Computed values

We ran r2SCAN+rVV10 on TiAlSiOx glass (Ti:Al:Si = 65:29:6) (remark: a learned potential made the glass) and found that its mass density (ρ) is 3.650 g/cm3, its elastic modulus (E) is 126.711 GPa, its ⟨CN_cation⟩ is 5.246, its bond length averaged over all bonds is 1.893 angstrom and its per-atom formation energy is -3.240 eV per atom.
When SrZr(BO3)2 (R-3) is calculated with r2SCAN meta-GGA, the calculated density is 4.02 g/cm3, the energy above the convex hull of competing phases is -3 meV per atom and the energy of cohesion is 6.86 eV per atom.
When silver zinc molybdenum oxide (Ag2Zn2Mo3O12) (P1) is calculated with r2SCAN+U, the calculated density is 5.07 g/cm3 and the energy above the convex hull of competing phases is 6 meV per atom.
We ran r2SCAN meta-GGA on strontium iron nitride (SrFeN3) (Cmcm) (remark: elastically unstable) and found that its calculated density is 4.46 g/cm3.
When LiTeOF5 (C2/m) is calculated with r2SCAN meta-GGA, the calculated density is 3.06 g/cm3, the energy above the convex hull of competing phases is 32 meV per atom and the energy of cohesion is 3.58 eV per atom.
We ran r2SCAN+rVV10 on rubidium sodium indium bromide (Rb2NaInBr6) (Fm-3m) and found that its calculated density is 3.98 g/cm3, its energy above the convex hull of competing phases is 20 meV per atom and its energy of cohesion is 3.01 eV per atom.
When samarium rhenium silicide (SmRe4Si2) (P4_2/mnm) is calculated with r2SCAN meta-GGA, the calculated density is 14 g/cm3.
We ran r2SCAN meta-GGA on lanthanum zinc oxide (La2ZnO4) (Cmce) and found that its calculated density is 6.88 g/cm3, its energy above the convex hull of competing phases is 57 meV per atom and its energy of cohesion is 6.00 eV per atom.